With r²SCAN+rVV10, we obtain for C2H12FN6O3P [Cm] a H–N nearest-neighbor distance of 1.01 Å, a C–N nearest-neighbor distance of 1.33 Å, a P–O nearest-neighbor distance of 1.52 Å and a P–F nearest-neighbor distance of 1.59 Å.

Calculations on Ba2ReO5 [Pnma] with HSE06 yield a calculated band gap of 1.4 eV.

With r²SCAN, we obtain for W5RuPt4 [P4/mmm] an ε2 at 0.5 eV excluding the intraband (Drude) term of 62, an ε2 at 0.75 eV excluding the intraband (Drude) term of 63, an ε2 at 1 eV excluding the intraband (Drude) term of 53, an ε2 at 1.25 eV excluding the intraband (Drude) term of 42, an ε2 at 1.5 eV excluding the intraband (Drude) term of 37 and an ε2 at 2 eV excluding the intraband (Drude) term of 31.

With r²SCAN+rVV10, we obtain for Ba3SrCa2S6 [C2/m] a G-modulus of 31.4 GPa, a Young's modulus of 78.5 GPa, a Poisson's coefficient ν of 0.25, a crystal density of 3.78 g/cc, a B of 52.0 GPa and a universal elastic anisotropy index of 0.66.

With r²SCAN+U shifted to the HSE06 gap, we obtain for Li2AcUF8 [I-4] a photon energy hν at the 1 per micron onset of direct absorption of 3.37 eV, a calculated E_onset − Eg of 0.47 eV, a photon energy hν at the 10 per micron onset of direct absorption of 4.02 eV, a direct optical absorption coefficient α at λ = 589 nm of 0.00 per μm and a maximum theoretical PV efficiency for a 0.5-micrometer-thick absorber (direct absorption only) of 1.1 %.

With r²SCAN+rVV10, we obtain for Cs2Ag2Ni(SCN)6·2H2O [P21/c] an unsigned quadrupole coupling constant (QCC) of O of 7.92 MHz and a highest nuclear quadrupole resonance frequency of oxygen of 2.17 MHz.

With r²SCAN, we obtain for Li3Ca2PaS6 [C2/m] an elastic constant C46 of -8.1 GPa.

Calculations on γ-silver tungstate [Fd-3m] with r²SCAN yield an electric field gradient (EFG) Vzz at silver nuclei of 4.68 ×10²¹ V/m², a ηQ(Ag) of 0.00, an electric field gradient (EFG) Vzz at tungsten nuclei of 0.00 ×10²¹ V/m², an electric field gradient (EFG) Vzz at oxygen nuclei of 2.45 ×10²¹ V/m², a ηQ(O) of 0.00 and an unsigned quadrupole coupling constant (QCC) of O of 1.51 MHz.

With the RPA on formation and cohesion (on r²SCAN's orbitals), we obtain for Sr2CuGaO3S [P4/nmm] an E_coh (RPA) of 4.65 eV atom⁻¹ and an E_f (RPA) of -2.26 eV atom⁻¹.

With HSE06, we obtain for RbK3Cd2Pb2 [Pm] a calculated band gap of 0.3 eV.

With PBEsol, we obtain for Ge2HfZrO6 [Pc] (periodic 2/2 multilayer) (remark: doubtful) a hole effective mass (harmonic mean over directions) of 1.692 m_e.

Calculations on CuMg14NiO16 [Pmmm] with r²SCAN+U yield an unsigned quadrupole coupling constant (QCC) of Ni of 9.93 MHz and a highest nuclear quadrupole resonance frequency of nickel of 5.62 MHz.

With HSE06 + SOC, we obtain for holes in sodium chromate [Cmcm] a 600 K Seebeck coefficient when doped to 1e+18 carriers per cubic centimeter of 781 μV K⁻¹, a 600 K Seebeck coefficient when doped to 1e+19 carriers per cubic centimeter of 583 μV K⁻¹, a 600 K Seebeck coefficient when doped to 1e+20 carriers per cubic centimeter of 386 μV K⁻¹ and a 600 K Seebeck coefficient when doped to 1e+21 carriers per cubic centimeter of 202 μV K⁻¹.

Calculations on LaPdAl [Pbcm] with r²SCAN yield an electric field gradient (EFG) Vzz at lanthanum nuclei of -11.8 ×10²¹ V/m², a ηQ(La) of 0.75, an unsigned quadrupole coupling constant (QCC) of La of 58.8 MHz, a highest nuclear quadrupole resonance frequency of lanthanum of 11.8 MHz, an electric field gradient (EFG) Vzz at palladium nuclei of 8.77 ×10²¹ V/m² and a ηQ(Pd) of 0.54.

With LDA, we obtain for TlInSb4 [P6/mmm] (periodic 2/2 multilayer) a density of states within about 0.4 eV of the Fermi energy of 0.493 states/eV per atom.

Calculations on gamma-indium monoselenide with HSE06+D3 yield an average volume per atom of 30 Å^3/atom.

With PET-OMat-S (machine-learned potential), we obtain for ordered Ta0.5Nb0.5W3 [Cmmm] an enthalpy of formation of -0.1 eV atom⁻¹.

With r²SCAN, we obtain for ZnMo2O7 [P21] a number of electrons in occupied 3d states per Zn atom of 9.9, a zinc 3d band centre (filled states only, valence band top at zero) of -3.90 eV, a number of electrons in occupied 4d states per Mo atom of 3.4, a molybdenum 4d band centre (filled states only, valence band top at zero) of -3.85 eV, a number of electrons in occupied 2p states per O atom of 4.8 and an oxygen 2p band centre (filled states only, valence band top at zero) of -2.25 eV.

With r²SCAN, we obtain for HfAu [P4/nmm] a Hf-5d N(EF) per eV per Hf atom of 0.57 and an Au-5d N(EF) per eV per Au atom of 0.043.

Calculations on Ti2AlO5 [Cmcm] with r²SCAN yield an enthalpy of formation of -3.3 eV atom⁻¹.

Calculations on CoTaO4 [P2/c] with r²SCAN+U yield an elastic constant C44 of 105 GPa, an elastic constant C55 of 126 GPa, an elastic constant C66 of 112 GPa, an elastic constant C15 of -17.2 GPa, an elastic constant C25 of -42.0 GPa and an elastic constant C35 of -57.4 GPa.

With r²SCAN+rVV10, we obtain for Fm-3m Pt(100) on P63mc CdS(10-10), fit 4 (remark: this method failed a lab check: work of separation) a work of separation of 1.83 J m-2.

With r²SCAN+rVV10, we obtain for indium telluride chloride [P21/c] an average Bader charge of In of 1.07 e, an average Bader charge of Te of -0.42 e and an average Bader charge of Cl of -0.65 e.

Calculations on electrons in LaZr3F15 [R3m] with r²SCAN + SOC (remark: The electrons are so heavy that they may hop rather than move in bands, which the calculation assumes) yield a peak thermoelectric power factor per relaxation time at 300 K of 5.0 ×10¹⁰ W/(m K² s), a peak thermoelectric power factor per relaxation time at 600 K of 4.2 ×10¹⁰ W/(m K² s) and a peak thermoelectric power factor per relaxation time at 900 K of 3.8 ×10¹⁰ W/(m K² s).